Formula; Symmetry; System; Theory; Remark; Formation energy ΔE_f with the Fermi level at the center of the bandgap [eV]
In3AsSe6; P-1, #2; vacancy on the arsenic sublattice, Δμ at the growth limit of lowest defect ΔH_f; r2SCAN+rVV10 with HSE06 band edges; -; 1.14
BaCaGa4O8; Imm2, #44; gallium-on-calcium antisite, Δμ at the growth limit of lowest defect ΔH_f; r2SCAN with HSE06 band edges; -; 1.04
Ag2BeSnS4; I-4, #82; vacancy on the silver sublattice, Wyckoff 2a (0, 0, 0), at the chemical potential limit that most favors the defect; r2SCAN with HSE06 band edges; -; 0.42
potassium hexafluoroarsenate; R-3m, #166; sulfur atom occupying a fluorine lattice site, Δμ at the growth limit of lowest defect ΔH_f; r2SCAN with HSE06 band edges; further charges may be stable; 2.21